Computed values

r2SCAN+rVV10 predicts that Pu2BiNa3Se6 [C2/m, No. 12] has an E_above_hull of 0.0 meV per atom, an E_coh per atom of 3.93 eV per atom, a volumetric mass density of 6.49 g/cm3 and a formation energy per atom including spin-orbit coupling of -1.422 eV per atom.